Calculated properties

## YTiAs (No. 139)
r2SCAN results
bulk resistivity times mean free path along the axis where the product is largest: 41.6 ×10⁻¹⁶ Ω m²

## Zn8Si (No. 139)
r2SCAN results
bulk resistivity times mean free path along the axis where the product is largest: 7.71 ×10⁻¹⁶ Ω m²

## Ba3In2SnBi6 (No. 164)
r2SCAN+rVV10 results
bulk resistivity times mean free path along the axis where the product is largest: 63.7 ×10⁻¹⁶ Ω m²

## Ca4ScSe5 (No. 139)
r2SCAN+rVV10 results
bulk resistivity times mean free path along the axis where the product is largest: 282 ×10⁻¹⁶ Ω m²

## Mg3CrH7 (No. 63)
r2SCAN results
bulk resistivity times mean free path along the axis where the product is largest: 490 ×10⁻¹⁶ Ω m²
current spin polarisation P: -100 %

## Ni4AlAs3 (No. 187)
r2SCAN results
bulk resistivity times mean free path along the axis where the product is largest: 20.7 ×10⁻¹⁶ Ω m²

## Zr2Ni2Sn (No. 65)
r2SCAN results
bulk resistivity times mean free path along the axis where the product is largest: 30.7 ×10⁻¹⁶ Ω m²

## Ti10AuSb5 (No. 97)
r2SCAN results
bulk resistivity times mean free path along the axis where the product is largest: 65.8 ×10⁻¹⁶ Ω m²